{"compound": "Hf2Ta6SiGe3", "space_group": "C2", "method": "DFT-r2SCAN", "volume of the conventional unit cell [Å³]": 409.7, "number of formula units Z": 2}